Hf2C in R-3m, No. 166
functional: DFT (r2SCAN)
Im ε_inter at ħω = 3 eV: 8.2
Im ε_inter at ħω = 5 eV: 8.0

Fe6Al5 in C2/m
functional: DFT (r2SCAN)
net magnetic moment μ: 1.28 Bohr magnetons per atom